DFT results

MoPt4 (R-3m) by MACE-MPA-0 (machine-learned potential) → average volume per atom 15.6 Å³ per atom
La2Pd3Zn4Ga (P-4m2) by DFT-r2SCAN → shear modulus of elasticity 14.5 GPa, Young's modulus (Y) 41.4 GPa, Poisson ratio (ν) 0.43, ρ_calc 7.93 g/cm^3, bulk modulus 90.7 GPa, Ranganathan–Ostoja-Starzewski anisotropy index 2.5
Nb5MoSb2 (P-4m2) by DFT-r2SCAN → bulk resistivity times mean free path along the axis where the product is largest 22.8 ×10⁻¹⁶ Ω m²
monoclinic CsPaOBr4 (C2/m) by r2SCAN+rVV10 shifted to the HSE06 gap → n(0) 1.88, ε∞ 3.55, RI at 589 nm 1.94, static electronic birefringence 0.122, double refraction for 589 nm light 0.147, V-number 23